{"formula": "CaNiSn2", "sg": "P21/m", "case": "119Sn Mössbauer spectrum", "xc": "r2SCAN", "mean isomer shift against CaSnO3 or SnO2 [mm/s]": 1.85}
{"formula": "monoclinic Li2SnO3", "case": "Sn-119 Mossbauer data", "xc": "r2SCAN", "mean isomer shift against CaSnO3 or SnO2 [mm/s]": 0.21}
{"formula": "rhombohedral InSn2Bi", "sg": "R3m, #160", "case": "Sn-119 Mossbauer data", "xc": "r²SCAN+rVV10", "mean isomer shift against CaSnO3 or SnO2 [mm/s]": 2.62}
{"formula": "hexagonal GdV6Sn6", "sg": "P6/mmm, #191", "case": "Sn-119 Mossbauer data", "xc": "r2SCAN", "mean isomer shift against CaSnO3 or SnO2 [mm/s]": 1.80}
{"formula": "monoclinic ordered Cs0.5K1.5CdSn", "sg": "Pm, #6", "case": "Sn-119 Mossbauer data", "xc": "r2SCAN", "mean isomer shift against CaSnO3 or SnO2 [mm/s]": 2.08}
{"formula": "trigonal LaRhPdSn", "sg": "P-3m1, #164", "case": "Sn-119 Mossbauer data", "xc": "r2SCAN", "mean isomer shift against CaSnO3 or SnO2 [mm/s]": 1.65}
{"formula": "monoclinic Sr2MgSn2", "sg": "C2/m, #12", "case": "Sn-119 Mossbauer data", "xc": "r2SCAN", "mean isomer shift against CaSnO3 or SnO2 [mm/s]": 1.90}
{"formula": "Sr3Pd2Au2Sn4", "sg": "Immm", "case": "119Sn Mössbauer spectrum", "xc": "r2SCAN", "mean isomer shift against CaSnO3 or SnO2 [mm/s]": 1.83}
{"formula": "monoclinic Ca2In4Sn3", "sg": "C2/m, #12", "case": "Sn-119 Mossbauer data", "xc": "r2SCAN", "mean isomer shift against CaSnO3 or SnO2 [mm/s]": 2.52}
{"formula": "Ca3LaSn2", "sg": "Pmc21", "case": "119Sn Mössbauer spectrum", "xc": "r2SCAN", "mean isomer shift against CaSnO3 or SnO2 [mm/s]": 1.82}
{"formula": "monoclinic Ba3Pt2Sn4", "sg": "C2/m, #12", "case": "Sn-119 Mossbauer data", "xc": "r2SCAN", "mean isomer shift against CaSnO3 or SnO2 [mm/s]": 1.99}
{"formula": "monoclinic ordered Cs1.5Rb0.5CdSn", "sg": "Pm, #6", "case": "Sn-119 Mossbauer data", "xc": "r2SCAN", "mean isomer shift against CaSnO3 or SnO2 [mm/s]": 2.08}